Simulation summary

I4_1/amd Mo2N(001) deposited on P4_2/mnm FeGa3(001) | r2SCAN+rVV10 with HSE06 band edges (remark: this method failed a lab check: a barrier's change between two metals on one substrate) | electron barrier 0.18 eV | hole barrier 0.74 eV
AuPd2Ca2 (C2/c) | r²SCAN | plasma frequency 3.83 eV | rms Fermi velocity 6.74 ×10⁵ m/s | resistivity times mean free path 23.1 ×10⁻¹⁶ Ω m² | lowest plasma frequency 3.61 eV | highest plasma frequency 4.07 eV | resistivity times mean free path along best axis 20.6 ×10⁻¹⁶ Ω m²
IrRh5Mg4 (P4/mmm), 193Ir nuclear gamma resonance (NGR) spectrum | r²SCAN | isomer shift against Ir metal (Ir) 0.16 mm/s
rock-salt strontium telluride | r2SCAN+rVV10 | energy of formation -2.04 eV/atom
BaCaAs2 (P-6m2), (0001) surface, ending in half a plane of Ba over As, from the bulk band edges | r2SCAN+rVV10 (remark: The ionisation energy lies outside the usual range, so it may be wrong) | surface ionization energy 1.41 eV
CuAuPd3 (C2/c) | SevenNet-0 (machine-learned potential) (remark: without LO-TO splitting) | top optical phonon 179 cm-1
LaNi2SnSb (P4/nmm) | r²SCAN | interband ε2 (3 eV) 10 | interband ε2 (5 eV) 8.7
C7H5I2O2Re (C2/m) | r2SCAN+rVV10 | hole mass (at 13° from c) 2.1 m_e | hole mass (at 13° from the normal to the bc plane) 11 m_e | hole mass (along b) 12 m_e
TbNaGeO4 (Pnma) | r²SCAN | elastic constant (C11) 164 GPa | elastic constant (C12) 64.5 GPa | elastic constant (C13) 69.3 GPa | elastic constant (C22) 154 GPa | elastic constant (C23) 59.3 GPa | elastic constant (C33) 161 GPa
Cs3SiB11H2 (C2/m) | r2SCAN+rVV10 | net moment 0.00 μB/atom
TaI2Br2 (Immm) | r²SCAN | r2SCAN gap without the coupling 1.21 eV
SnPd7As2 (I4/mmm) | r²SCAN | permittivity at 633 nm (ε1) -7.3 | permittivity at 633 nm (ε2) 16